At the PBEsol level, Ruddlesden–Popper Nb$_2$SrLi$_2$O$_7$ [I4/mmm, no. 139] shows a cell volume V of 280.3 Å³ and a number of atoms in the cell of 24.
At the TPSS level, NbSi [Pnma] shows a cell volume V (8 atoms) of 122.3 Å³.
According to PBE, LiSbSe2 [Pmmn] has a cell volume V (Z = 2) of 189.7 Å³.
At the r2SCAN+U level, NaBa4U3O12 [Im-3m] shows a cell volume V (Z = 2) of 676.0 Å³ and a volume per atom of 16.90 Å³.
According to PBE, monoclinic Ni$_4$Si$_3$Ge [Pm, no. 6] has a cell volume V of 100.9 Å³ and a number of formula units Z of 1.
According to r²SCAN, tetragonal InPt$_2$Mg$_2$ [P4/mbm, no. 127] has a cell volume V (10 atoms) of 175.4 Å³.
At the PBEsol level, orthorhombic Ta$_2$Zn$_3$O$_8$ [Cmce, no. 64] shows a cell volume V of 627.4 Å³ and a number of atoms in the cell of 52.
According to r²SCAN, tetragonal Sn$_2$Pd$_2$NbLu [I$\bar{4}$2d, no. 122] has a cell volume V (Z = 4) of 510.2 Å³.
According to r²SCAN, orthorhombic SnTi$_2$Sc [Cmcm, no. 63] has a cell volume V of 328.5 Å³ and a number of atoms in the cell of 16.
At the PBEsol level, Ba2ZrTiO6 [Fm-3m] shows a cell volume V of 542.3 Å³ and a number of atoms in the cell of 40.
According to PET-OMat-S (machine-learned potential), tetragonal CuY$_2$O$_4$ [I4/mmm, no. 139] has a cell volume V of 175.8 Å³ and a number of atoms in the cell of 14.
At the r²SCAN level, rhombohedral Cr$_2$GaC (chromium gallium carbide) [R$\bar{3}$m, no. 166] shows a cell volume V (hexagonal axes, Z = 3) of 142.8 Å³.
According to PBEsol, orthorhombic VCoO$_4$ [Cmmm, no. 65] has a cell volume V of 107.8 Å³ and a number of atoms in the cell of 12.
At the r2SCAN+U level, tetragonal WPaFe$_2$O$_8$ [I$\bar{4}$m2, no. 119] shows a cell volume V (24 atoms) of 292.1 Å³.
At the r2SCAN+rVV10 level, monoclinic MgSc$_2$S$_4$ (magnesium scandium sulfide) [C2/m, no. 12] shows a cell volume V of 844.6 Å³, a number of formula units Z of 6 and a volume per atom of 20.11 Å³.
At the PET-MAD-S 1.6 (machine-learned potential) level, trigonal Ge$_3$Si [P$\bar{3}$m1, no. 164] shows a cell volume V of 177.0 Å³ and a number of formula units Z of 2.
At the PBEsol level, monoclinic Sc$_2$Ca$_2$O$_5$ [C2/m, no. 12] shows a cell volume V (Z = 2) of 228.3 Å³.
At the r²SCAN level, orthorhombic GaNiPt$_2$ [Fmmm, no. 69] shows a cell volume V of 438.7 Å³ and a number of formula units Z of 8.
According to r2SCAN+rVV10, monoclinic Bi$_2$Li$_2$RbSbTe$_3$Se$_3$ [Cm, no. 8] has a cell volume V (48 atoms) of 1521 Å³ and a volume per atom of 31.69 Å³.
At the EAM (force field) level, cubic AuPt$_3$ [Pm$\bar{3}$m, no. 221] shows a cell volume V (4 atoms) of 62.02 Å³.
At the LDA level, cubic Ga$_4$SbAs$_3$ [P$\bar{4}$3m, no. 215] shows a cell volume V of 189.0 Å³, a number of formula units Z of 1 and a volume per atom of 23.62 Å³.
At the r²SCAN level, Rb2Fe3Si2O9 [P-3m1] shows a cell volume V (Z = 1) of 205.4 Å³.
According to r²SCAN, orthorhombic MnMoC [Pmn2$_1$, no. 31] has a cell volume V (6 atoms) of 69.66 Å³ and a volume per atom of 11.61 Å³.
At the HSE06 level, tetragonal Li$_{10}$SiP$_2$Se$_{12}$ [P4$_2$mc, no. 105] shows a cell volume V (50 atoms) of 1123 Å³.